Simulation summary

pyrite-type osmium diselenide; PET-OMAD-S (machine-learned potential); compression modulus: 160 GPa
rhombohedral NbTi2P2H2 in R-3m; r²SCAN (remark: the magnetic order is undecided); maximum local moment m_max: 0.12 μ_B; magnetization: 0.08 T; absolute value of the spin polarization at E_F: 7 %; lowest energy among non-FM spin configurations, referenced to FM: 1.2 meV per magnetic atom
La2O2Te in I4/mmm, start: r²SCAN; GW (G₀W₀@r2SCAN); calculated energy gap: 3.35 eV
rhombohedral TaTiSi2 in R-3m; r²SCAN; mean ρ_0 × λ over crystal directions: 11.80 10⁻¹⁶ Ω m²; ρ_0λ within the basal plane: 11.50 10⁻¹⁶ Ω m²; ρ_0 × λ (∥ c): 12.48 10⁻¹⁶ Ω m²; VRH Poisson's ratio: 0.330; v_L (polycrystal): 5.441 km s⁻¹; transverse sound velocity v_t of the polycrystalline aggregate: 2.740 km s⁻¹
hexagonal ScMg2 in P63/mmc, (10-10) surface plane, t_film = 5.5 Å; PBEsol; work function φ: 3.55 eV
HfO2 in P42/nmc, -1% uniaxial strain along [001]; PBE; lowest zone-center optical phonon frequency (negative if imaginary): 52.57 cm^-1
CdAlSbS in R3m; an independent-particle absorption spectrum (r2SCAN+rVV10, shifted to HSE06's gap); optical birefringence at 589 nm: 0.124; real refractive index (589 nm): 3.02; calculated offset of the absorption edge above E_g: 1.01 eV
ZnSe (zinc monoselenide); HSE06; calculated energy gap: 2.50 eV; vs experiment: band gap = 2.7 eV (zincblende, 298 K)
orthorhombic AuLi3S2 in Ibam, gap: HSE06, wavelength: 589, thickness: 500; an independent-particle absorption spectrum (r2SCAN+rVV10, shifted to HSE06's gap) (remark: on HSE06's gap); α at λ = 589 nm: 0.00 per μm; photovoltaic efficiency limit for an absorber thickness of 500 nm: 2.7 %; real refractive index (589 nm): 2.45; optical birefringence at 589 nm: 0.058
tetragonal CuAu in P4/mmm, cell parameters taken from NiCu; PBE; DOS within ~0.2 eV of E_F: 0.206 states/eV per atom; Fermi-surface average of v_F: 12.77 10⁵ m/s; direction-averaged ω_p: 8.871 eV; bare in-plane plasma frequency ω_p,ab: 8.472 eV; c-axis Drude plasma frequency: 9.621 eV; mean ρ_0 × λ over crystal directions: 8.156 10⁻¹⁶ Ω m²
cubic CdO (cadmium monoxide) in Fm-3m, at a pressure of 6 GPa; PBEsol; VRH shear modulus G: 54.14 GPa; Hill-averaged Young's modulus: 147.2 GPa; second-order elastic constant C11: 269.5 GPa; second-order elastic constant C12: 127.6 GPa; second-order elastic constant C44: 45.14 GPa; VRH Poisson's ratio: 0.360
monoclinic TaLi5O5 in C2/m; r²SCAN; largest principal effective mass of holes: 12.65 m_e; VB1–VB2 splitting at the VBM: 0.26 eV; minimum energy separation to the next conduction band for states near the CBM: 0.04 eV; smallest energy separation to the next band among states near the valence band maximum: 0.05 eV; magnitude of the exchange splitting of the conduction band edge: 0.00 eV; absolute VBM offset between spin channels: 0.00 eV
MoSSe, sheet, +1% biaxial strain in its plane; r²SCAN; energy relative to the unstrained structure: 2.704 meV per atom; average in-plane stress σ_2D (+ tensile, − compressive): 1.531 N/m
rhombohedral AuRbF6 in R-3; r²SCAN; energy gain upon hole self-trapping: 0.54 eV; depth of the in-gap state of the self-trapped hole: 1.34 eV
cubic Rb4BrF3 in Pm-3m; PBEsol; θ_D from elastic constants: 188.9 K
trigonal GaLiN in P-3m1; a calculation of effective masses (r2SCAN on HSE06's structure, without spin-orbit coupling); hole effective mass in the lightest direction: 0.21 m_e; largest principal effective mass of holes: 7.70 m_e; VB1–VB2 splitting at the VBM: 0.89 eV; minimum energy separation to the next conduction band for states near the CBM: 2.93 eV; smallest energy separation to the next band among states near the valence band maximum: 0.80 eV